scheelite-type UGeO4 | r2SCAN+U | bulk elastic modulus 189 GPa
KSbF6 (R-3) | N12 | bulk elastic modulus 11 GPa